Simulation summary

[r²SCAN+rVV10 with HSE06 band edges] Si3N4(10-10) (P31c)/MgO2H2(0001) (P-3m1) heterojunction: ΔE_v (film relative to the substrate) = 3.01 eV, ΔE_c (film relative to the substrate) = 2.61 eV
[r²SCAN+DMFT at 600 K with a fixed double counting] tetragonal Pd5Te2V [I4/mmm, #139], double counting: fixed, bands: r2scan, kelvin: 600: relative DMFT spectral weight of the magnetic ions at the poorer gap edge (taken as 0 for no gap or a gap set by a wide band) = 0.00 %
[DFT-r2SCAN] orthorhombic AlNiRuSc [Pmmm, #47]: 450 nm reflectance = 42 %, 550 nm reflectance = 54 %, 633 nm reflectance = 56 %, 650 nm reflectance = 56 %
[DFT-r2SCAN] SiNO glass (atomic ratio Si:N:O = 40:40:20), arsenic-on-oxygen substitution, site average (remark: the same calculation in HSE06 failed its lab check in oxides; a learned potential made the glass): (+1/0) thermodynamic transition level above the valence band edge = 0.75 eV, (0/-1) thermodynamic transition level above the valence band edge = 1.56 eV, (+1/-1) thermodynamic transition level above the valence band edge = 1.16 eV
[r²SCAN shifted to the HSE06 gap] monoclinic MnN6Na3Np2 [C2/m, #12]: computed absorption onset energy minus bandgap = 0.44 eV, photon energy at which the direct absorption coefficient reaches 10 μm⁻¹ = 2.76 eV, coefficient of direct absorption for 589 nm light = 0.045 per μm, theoretical maximum power conversion efficiency of a 0.5 μm thick solar cell from direct absorption = 12.6 %
[DFT-r2SCAN] tetragonal CuLa2P3Pd4 [P-4m2, #115]: mean La Bader volume = 20.5 Å^3, mean Pd Bader volume = 17.8 Å^3, mean Cu Bader volume = 13.2 Å^3, mean P Bader volume = 17.8 Å^3
[DFT-r2SCAN] tetragonal GeMn3Pd4 [I4/mmm, #139]: small-sphere absorption in water over the 400–700 nm range = 13 μm²/μm³, small-sphere absorption in water over the 700–1350 nm range = 4.3 μm²/μm³
[DFT-r2SCAN] CGaTa2 MAX phase: position of the reflectivity dip = 490 nm, reflectivity at the bottom of the spectral dip = 45 %
[DFT-r2SCAN] cubic CdHfPd2 [Fm-3m, #225]: volume = 17.3 A^3/atom
[DFT-r2SCAN] monoclinic Al2Ga2Mg7 [C2/m, #12]: small-sphere absorption in water over the 400–700 nm range = 6.3 μm²/μm³, small-sphere absorption in water over the 700–1350 nm range = 1.7 μm²/μm³
[DFT (LDA)] cubic Ba2CdIn [Fm-3m, #225]: ΔE_f = -0.38 eV atom⁻¹
[DFT-r2SCAN] tetragonal BeCoNpP2 [I-4m2, #119]: density of electronic states at ε_F = 0.50 per eV per atom
[r²SCAN and r²SCAN+rVV10] spinel Y2CdS4 [Fd-3m]: static k value = 12.8
[DFT-r2SCAN] orthorhombic Co3K2Se4 [Fmmm, #69]: splitting between the top valence band and the next same-spin band = 0.00 eV
[DFT-r2SCAN] LiHoZrS4 [Imma]: electron effective mass for density of states calculations = 0.59 m0, effective DOS N_c (T = 300 K) = 1.1e+19 cm^-3, ΔE to next CB = 0.20 eV, hole effective mass = 0.83 m0, m*_DOS,h = 0.95 m0, VB effective density of states at 300 K = 2.3e+19 cm^-3
[r²SCAN+rVV10] MgAl2Te4 [R-3m], (0001) surface: valence band maximum below the vacuum level = 4.66 eV